Calculated properties

Q: What does SevenNet-0+D3(BJ) (machine-learned potential) give for BiBr3 (C2/m)?
A: The unit cell volume is 555.0 Å³, the number of formula units Z is 4 and the volume per atom is 34.69 Å³.

Task: estimate the PBEsol result for Ba3Mg2 (P-3m1).
Answer: unit cell volume 231.8 Å³ and number of formula units Z 1

Q: What does HSE06 give for Pb2Cl3F (P2/c)?
A: The unit cell volume is 337.8 Å³, the number of formula units Z is 2 and the volume per atom is 28.15 Å³.

Q: What does PBE give for CuAl2-type Ta₂Ni (I4/mcm, No. 140)?
A: The unit cell volume (12 atoms) is 188.8 Å³ and the volume per atom is 15.73 Å³.

Q: What does r2SCAN give for Rh2PtCu (I-4m2)?
A: The unit cell volume is 109.0 Å³, the number of atoms in the cell is 8 and the volume per atom is 13.62 Å³.

Task: estimate the PET-MAD-S 1.6 (machine-learned potential) result for Y₂Sc₃N₅ (Immm, No. 71).
Answer: unit cell volume 254.6 Å³ and number of atoms in the cell 20

Task: estimate the r2SCAN result for Li₄Be₃ZnSb₄ (I4̄2m, No. 121).
Answer: unit cell volume (Z = 2) 427.0 Å³ and volume per atom 17.79 Å³

Q: What does HSE06 give for Tl₃AsO₃ (P6₃, No. 173)?
A: The unit cell volume is 362.9 Å³ and the number of atoms in the cell is 14.

Task: estimate the r2SCAN result for Mg4Hg6Te3S5Se2 (C2).
Answer: unit cell volume 1126 Å³ and number of atoms in the cell 40

Q: What does HSE06 give for Mg₂Bi₂S₄IBr (Cm, No. 8)?
A: The unit cell volume is 500.3 Å³ and the number of atoms in the cell is 20.

Q: What does PET-MAD-S 1.6 (machine-learned potential) give for ordered Ga₀.₇₅Al₀.₂₅N (Pm, No. 6)?
A: The unit cell volume is 89.05 Å³, the number of atoms in the cell is 8 and the volume per atom is 11.13 Å³.

Q: What does r2SCAN give for Nb₂WCo₄Cu (Pmmm, No. 47)?
A: The unit cell volume is 101.9 Å³, the number of atoms in the cell is 8 and the volume per atom is 12.74 Å³.

Q: What does r2SCAN give for NiRhSe4 (Pca21)?
A: The unit cell volume is 437.8 Å³, the number of formula units Z is 4 and the volume per atom is 18.24 Å³.

Q: What does r2SCAN give for CaCu3Al2 (Cmmm)?
A: The unit cell volume is 192.6 Å³ and the number of formula units Z is 2.

Q: What does MACE-MPA-0+D3(BJ) (machine-learned potential) give for Cu2YGaSe4 (I-42m)?
A: The unit cell volume is 375.9 Å³, the number of formula units Z is 2 and the volume per atom is 23.49 Å³.

Task: estimate the r2SCAN+rVV10 result for RbTbS₂ (I4/mcm, No. 140).
Answer: unit cell volume (16 atoms) 461.3 Å³ and volume per atom 28.83 Å³

Task: estimate the PBEsol result for SrRhZn (P-6m2).
Answer: unit cell volume (3 atoms) 66.97 Å³ and volume per atom 22.32 Å³

Task: estimate the SevenNet-l3i5 (machine-learned potential) result for PtAgF₆ (P3̄1c, No. 163).
Answer: unit cell volume (Z = 2) 239.2 Å³

Q: What does r2SCAN+rVV10 give for TaMnTe4 (P2/m)?
A: The unit cell volume is 167.5 Å³ and the number of atoms in the cell is 6.

Q: What does r2SCAN give for Si5As3H (P-3m1)?
A: The unit cell volume (Z = 2) is 402.1 Å³.

Q: What does r2SCAN give for NaOH (Cm, No. 8)?
A: The unit cell volume (Z = 6) is 182.7 Å³.

Task: estimate the SOGGA result for HfZr₃Ti₃Sn (P3m1, No. 156).
Answer: unit cell volume (16 atoms) 315.7 Å³ and volume per atom 19.73 Å³

Q: What does r2SCAN give for CsSiS₃ (P1̄, No. 2)?
A: The unit cell volume is 283.9 Å³ and the number of atoms in the cell is 10.

Task: estimate the r2SCAN result for Pd₂Pt₈Sb (C2/m, No. 12).
Answer: unit cell volume (22 atoms) 343.9 Å³

Task: estimate the PET-OMat-S (machine-learned potential) result for MnCoSi (Pnma, No. 62).
Answer: unit cell volume 143.3 Å³ and number of atoms in the cell 12

Task: estimate the PBE result for Mg2Hf3O8 (P63mc).
Answer: unit cell volume (26 atoms) 328.2 Å³

Task: estimate the r2SCAN result for Pm₃AgO₆ (P1̄, No. 2).
Answer: unit cell volume 147.0 Å³ and number of atoms in the cell 10

Task: estimate the r2SCAN+rVV10 result for Mg₂SnMoSe₆ (P1̄, No. 2).
Answer: unit cell volume 1871 Å³ and number of formula units Z 8

Task: estimate the PET-OMat-S (machine-learned potential) result for BaCaSnBi (Pmmm, No. 47).
Answer: unit cell volume 137.9 Å³ and number of atoms in the cell 4

Task: estimate the r2SCAN+rVV10 result for Tl3YSn2Se6 (C2/m).
Answer: unit cell volume 669.6 Å³, number of formula units Z 2 and volume per atom 27.90 Å³

Q: What does LDA give for GaAl3N4 (P3m1)?
A: The unit cell volume (8 atoms) is 83.80 Å³ and the volume per atom is 10.48 Å³.

Q: What does r2SCAN give for La₂AlMoO₆ (P2₁/c, No. 14)?
A: The unit cell volume (20 atoms) is 243.0 Å³.